At the r2SCAN+rVV10 level, Fr$_2$TmAgCl$_6$ (No. 225) (remark: 4f levels left out) shows a distance to the convex hull of 0.0 meV per atom, a density of 5.21 g/cm^3 and a ΔH$_f$ (incl. SOC) of -2.217 eV/atom.
At the r2SCAN level, RbBaGaF$_6$ (No. 163) shows a distance to the convex hull of 69 meV per atom, an E$_{coh}$ of 4.57 eV/atom and a density of 4.38 g/cm^3.
At the r2SCAN level, Cu$_2$ZrSe$_2$S (No. 12) shows a distance to the convex hull of 0.0 meV per atom, an E$_{coh}$ of 4.52 eV/atom and a density of 5.50 g/cm^3.
At the r2SCAN+rVV10 level, KPd$_2$Se$_3$ (No. 166) shows a distance to the convex hull of 0.0 meV per atom, an E$_{coh}$ of 3.66 eV/atom and a density of 5.50 g/cm^3.
According to r2SCAN, YCuSe$_2$ (No. 62) has a distance to the convex hull of 13 meV per atom, an E$_{coh}$ of 4.69 eV/atom and a density of 5.49 g/cm^3. In the lab, YCuSe2 (trigonal, P-3) shows a density of 5.57 g/cm³ (X-ray).
At the r2SCAN level, GdAgSeS (No. 4) shows a distance to the convex hull of 17 meV per atom, an E$_{coh}$ of 4.56 eV/atom and a density of 6.56 g/cm^3.
At the r2SCAN+U+rVV10 level, RbKFe2Cl8 (C2/m) shows a distance to the convex hull of 28 meV per atom and a density of 2.34 g/cm^3.
At the r2SCAN level, Li$_2$U$_3$O$_7$(PO$_4$)$_2$ (No. 141) shows a distance to the convex hull of 0.0 meV per atom, an E$_{coh}$ of 6.07 eV/atom, a density of 5.31 g/cm^3 and a ΔH$_f$ (incl. SOC) of -2.952 eV/atom.
At the r2SCAN level, NaRaBO3 (C2/m, #12) shows a distance to the convex hull of 0.0 meV per atom, an E$_{coh}$ of 5.55 eV/atom, a density of 5.98 g/cm^3 and a ΔH$_f$ (incl. SOC) of -2.670 eV/atom.
According to r2SCAN+rVV10, AgPb2US5 (Cmc2_1, #36) has a distance to the convex hull of 11 meV per atom, an E$_{coh}$ of 4.34 eV/atom, a density of 6.91 g/cm^3 and a ΔH$_f$ (incl. SOC) of -0.878 eV/atom.
According to r2SCAN, LiGa(PO$_4$)F (No. 2) has a distance to the convex hull of 0.0 meV per atom, an E$_{coh}$ of 5.04 eV/atom and a density of 3.80 g/cm^3.
At the r2SCAN+U level, SrPuO2Br (P21/m) shows a distance to the convex hull of 46 meV per atom and a density of 6.39 g/cm^3.
At the r2SCAN+U level, K$_2$HgUI$_6$ (No. 146) shows a distance to the convex hull of 83 meV per atom and a density of 4.13 g/cm^3.
According to r2SCAN+U+rVV10, CuCd$_3$Cl$_8$ (No. 12) has a distance to the convex hull of 28 meV per atom and a density of 4.00 g/cm^3.
According to r2SCAN, KLiHg$_2$F$_8$ (No. 2) has a distance to the convex hull of 44 meV per atom, an E$_{coh}$ of 2.75 eV/atom, a density of 5.53 g/cm^3 and a ΔH$_f$ (incl. SOC) of -1.890 eV/atom.
At the r2SCAN+U level, Sr8CaCu4Re3O24 (Pm-3m) shows a distance to the convex hull of 59 meV per atom, a density of 6.30 g/cm^3 and a ΔH$_f$ (incl. SOC) of -2.329 eV/atom.
According to r2SCAN+U, NpO2Cl2 (Pnma) has a distance to the convex hull of 0.0 meV per atom and a density of 5.26 g/cm^3.
According to r2SCAN+U+rVV10, RbMnIBr2 (P21/m) has a distance to the convex hull of 55 meV per atom, a density of 3.99 g/cm^3 and a ΔH$_f$ (incl. SOC) of -1.393 eV/atom.
According to r2SCAN, SrCa$_3$U$_2$N$_6$ (No. 12) has a distance to the convex hull of 64 meV per atom, an E$_{coh}$ of 5.45 eV/atom, a density of 6.80 g/cm^3 and a ΔH$_f$ (incl. SOC) of -1.494 eV/atom.
According to r2SCAN+U, Li$_2$Cr$_2$PaO$_7$ (No. 8) has a distance to the convex hull of 122 meV per atom, a density of 5.84 g/cm^3 and a ΔH$_f$ (incl. SOC) of -2.689 eV/atom.
At the r2SCAN level, AgCdVO4 (Pnma) shows a distance to the convex hull of 0.0 meV per atom, an E$_{coh}$ of 4.61 eV/atom and a density of 5.94 g/cm^3.
According to r2SCAN+rVV10, Na2AgPaTe4 (P2/m) has a distance to the convex hull of 64 meV per atom, an E$_{coh}$ of 3.63 eV/atom, a density of 6.19 g/cm^3 and a ΔH$_f$ (incl. SOC) of -0.851 eV/atom.
At the r2SCAN+U level, CsMnCr$_2$O$_8$ (No. 2) shows a distance to the convex hull of 14 meV per atom and a density of 3.52 g/cm^3.
At the r2SCAN+rVV10 level, Tl3BSeS2 (P21/m) shows a distance to the convex hull of 28 meV per atom, an E$_{coh}$ of 3.65 eV/atom, a density of 7.15 g/cm^3 and a ΔH$_f$ (incl. SOC) of -0.413 eV/atom.
At the r2SCAN+rVV10 level, Rb$_2$CdP$_2$Se$_6$ (No. 14) shows a distance to the convex hull of 0.0 meV per atom, an E$_{coh}$ of 3.13 eV/atom and a density of 4.26 g/cm^3. Experiment gives it a density of 4.18 g/cm³ (monoclinic, calculated from X-ray cell).
At the r2SCAN+rVV10 level, KHgSbTe3 (Cmc21) shows a distance to the convex hull of 0.0 meV per atom, an E$_{coh}$ of 2.46 eV/atom, a density of 6.18 g/cm^3 and a ΔH$_f$ (incl. SOC) of -0.465 eV/atom.
At the r2SCAN+rVV10 level, C12H2AgBr2N4 (P-1) shows a distance to the convex hull of 478 meV per atom, an E$_{coh}$ of 5.49 eV/atom and a density of 2.80 g/cm^3.
According to r2SCAN, Mg2PdO4 (Imma) has a distance to the convex hull of 17 meV per atom, an E$_{coh}$ of 4.63 eV/atom and a density of 4.77 g/cm^3.
According to r2SCAN+U, tetragonal LiMnO2 (I41/amd) has a distance to the convex hull of 17 meV per atom and a density of 4.22 g/cm^3. Measurements on LiMnO2 (orthorhombic, Pmmn) find a density of 4.2 g/cm³.
According to r2SCAN+rVV10, NaTl2CaCl5 (Cmc21) has a distance to the convex hull of 38 meV per atom, an E$_{coh}$ of 3.55 eV/atom, a density of 4.31 g/cm^3 and a ΔH$_f$ (incl. SOC) of -1.886 eV/atom.
At the r2SCAN+rVV10 level, RbK2ZnCl5 (I4/mcm, #140) shows a distance to the convex hull of 0.0 meV per atom, an E$_{coh}$ of 3.27 eV/atom and a density of 2.75 g/cm^3.
According to r2SCAN+U+rVV10, NaBiMn$_2$Cl$_8$ (No. 10) has a distance to the convex hull of 25 meV per atom, a density of 3.52 g/cm^3 and a ΔH$_f$ (incl. SOC) of -1.488 eV/atom.